According to r²SCAN+rVV10, 1L WSe2 on a Rh(111) electrode has an unrelaxed W_sep of 1.304 J m⁻², an interlayer spacing at the contact of 2.381 Å, a contact work function of 5.186 eV and an E_vac(with sheet) − E_vac(without sheet) of -0.769 eV.
At the r²SCAN+rVV10 level, monolayer antimonene on ZrN(100) (remark: the sheet didn't stay whole) shows an unrelaxed W_sep of 1.385 J m⁻², an interlayer spacing at the contact of 3.047 Å, a contact work function of 2.227 eV and an E_vac(with sheet) − E_vac(without sheet) of 1.619 eV.
At the r²SCAN+rVV10 level, 1L phosphorene on a VS2 electrode shows an unrelaxed W_sep of 0.346 J m⁻², an interlayer spacing at the contact of 3.255 Å, a contact work function of 5.668 eV and an E_vac(with sheet) − E_vac(without sheet) of -0.435 eV.
According to r²SCAN+rVV10, monolayer phosphorene on Pt(111) (remark: the sheet didn't stay whole) has an unrelaxed W_sep of 3.18 J m⁻², an interlayer spacing at the contact of 2.04 Å, a contact work function of 5.85 eV and an E_vac(with sheet) − E_vac(without sheet) of -1.35 eV.
According to r²SCAN+rVV10, monolayer HfSe2 on Au(111) has an unrelaxed W_sep of 0.556 J m⁻², an interlayer spacing at the contact of 2.89 Å, a contact work function of 5.32 eV and an E_vac(with sheet) − E_vac(without sheet) of -0.376 eV.
According to r²SCAN+rVV10, 1L WSe2 on a PtTe2 electrode has an unrelaxed W_sep of 0.282 J m⁻², an interlayer spacing at the contact of 3.55 Å, a contact work function of 4.41 eV and an E_vac(with sheet) − E_vac(without sheet) of -0.0440 eV.
According to r²SCAN+rVV10, monolayer WSi2N4 on VTe2 has an unrelaxed W_sep of 0.300 J m⁻², an interlayer spacing at the contact of 3.60 Å, a contact work function of 4.70 eV and an E_vac(with sheet) − E_vac(without sheet) of -0.143 eV.
At the r²SCAN+rVV10 level, 1L MoSSe (S side down) on a Rh(100) electrode shows an unrelaxed W_sep of 1.99 J m⁻², an interlayer spacing at the contact of 2.04 Å, a contact work function of 5.20 eV and an E_vac(with sheet) − E_vac(without sheet) of -0.833 eV.
According to r²SCAN+rVV10, 1L WSSe (Se side down) on a Bi(0001) electrode has an unrelaxed W_sep of 0.269 J m⁻², an interlayer spacing at the contact of 3.511 Å, a contact work function of 3.906 eV and an E_vac(with sheet) − E_vac(without sheet) of 0.655 eV.
According to r²SCAN+rVV10, monolayer PbI2 on HfTe2 has an unrelaxed W_sep of 0.180 J m⁻², an interlayer spacing at the contact of 3.71 Å, a contact work function of 4.88 eV and an E_vac(with sheet) − E_vac(without sheet) of -0.0723 eV.
According to r²SCAN+rVV10, 1L MoSi2N4 on a PdBi2 electrode has an unrelaxed W_sep of 0.308 J m⁻², an interlayer spacing at the contact of 3.618 Å, a contact work function of 3.850 eV and an E_vac(with sheet) − E_vac(without sheet) of -0.205 eV.
According to r²SCAN+rVV10, 1L WSe2 on a TiN(100) electrode has an unrelaxed W_sep of 0.749 J m⁻², an interlayer spacing at the contact of 2.94 Å, a contact work function of 2.81 eV and an E_vac(with sheet) − E_vac(without sheet) of 0.891 eV.
According to r²SCAN+rVV10, monolayer phosphorene on AuAl2(111) (remark: the sheet didn't stay whole) has an unrelaxed W_sep of 0.976 J m⁻², an interlayer spacing at the contact of 2.42 Å and a contact work function of 4.42 eV.
At the r²SCAN+rVV10 level, 1L GaTe on a Ru(0001) electrode shows an unrelaxed W_sep of 1.395 J m⁻², an interlayer spacing at the contact of 2.454 Å, a contact work function of 5.139 eV and an E_vac(with sheet) − E_vac(without sheet) of -0.855 eV.
At the r²SCAN+rVV10 level, monolayer Bi2Se3 on Hf(10-10) (remark: the sheet didn't stay whole) shows an unrelaxed W_sep of 5.660 J m⁻², an interlayer spacing at the contact of 1.47 Å, a contact work function of 4.013 eV and an E_vac(with sheet) − E_vac(without sheet) of 1.103 eV.
According to r²SCAN+rVV10, 1L SnS on a Mo(111) electrode (remark: the sheet didn't stay whole) has an unrelaxed W_sep of 3.598 J m⁻², an interlayer spacing at the contact of 1.442 Å, a contact work function of 4.089 eV and an E_vac(with sheet) − E_vac(without sheet) of -0.199 eV.
At the r²SCAN+rVV10 level, 1L GaS on an As(01-12) electrode shows an unrelaxed W_sep of 0.274 J m⁻², an interlayer spacing at the contact of 3.38 Å, a contact work function of 4.507 eV and an E_vac(with sheet) − E_vac(without sheet) of -0.058 eV.
At the r²SCAN+rVV10 level, 1L PtS2 on a Ru(0001) electrode (remark: the sheet didn't stay whole) shows an unrelaxed W_sep of 2.14 J m⁻², an interlayer spacing at the contact of 2.13 Å, a contact work function of 5.16 eV and an E_vac(with sheet) − E_vac(without sheet) of 0.213 eV.
According to r²SCAN+rVV10, 1L SnSe2 on a Zr(10-10) electrode (remark: the sheet didn't stay whole) has an unrelaxed W_sep of 7.011 J m⁻², an interlayer spacing at the contact of 0.953 Å, a contact work function of 3.811 eV and an E_vac(with sheet) − E_vac(without sheet) of 1.411 eV.
At the r²SCAN+rVV10 level, 1L MoSi2N4 on a Sb(0001) electrode shows an unrelaxed W_sep of 0.242 J m⁻², an interlayer spacing at the contact of 3.558 Å, a contact work function of 4.291 eV and an E_vac(with sheet) − E_vac(without sheet) of -0.208 eV.
According to r²SCAN+rVV10, 1L antimonene on a Tl(10-10) electrode has an unrelaxed W_sep of 0.445 J m⁻², an interlayer spacing at the contact of 2.772 Å, a contact work function of 3.669 eV and an E_vac(with sheet) − E_vac(without sheet) of 0.359 eV.
According to r²SCAN+rVV10, monolayer SnS2 on MoSi2(110) (remark: the sheet didn't stay whole) has an unrelaxed W_sep of 2.200 J m⁻², an interlayer spacing at the contact of 2.364 Å, a contact work function of 4.107 eV and an E_vac(with sheet) − E_vac(without sheet) of 1.073 eV.
At the r²SCAN+rVV10 level, 1L MoSe2 on an Au(110) electrode shows an unrelaxed W_sep of 0.819 J m⁻², an interlayer spacing at the contact of 2.558 Å, a contact work function of 5.013 eV and an E_vac(with sheet) − E_vac(without sheet) of -0.636 eV.
According to r²SCAN+rVV10, 1L HfS2 on a Ru(10-10) electrode has an unrelaxed W_sep of 2.058 J m⁻², an interlayer spacing at the contact of 1.683 Å, a contact work function of 4.860 eV and an E_vac(with sheet) − E_vac(without sheet) of 0.261 eV.